crystal	space group	method	result
rhombohedral zinc silicate	#148	r2SCAN	volume of the unit cell (hexagonal axes) 1562 Å³; number of formula units Z 18
orthorhombic In2Ga3N2As3	#44	PET-OMAD-S (machine-learned potential)	volume of the unit cell (20 atoms) 388.2 Å³; volume per atom 19.41 Å³
hexagonal GaAlS2	#187	rev-vdW-DF2	volume of the unit cell 173.9 Å³; number of formula units Z 2; volume per atom 21.74 Å³
monoclinic ZnSnAsP	#9	r2SCAN	volume of the unit cell 382.3 Å³; number of formula units Z 4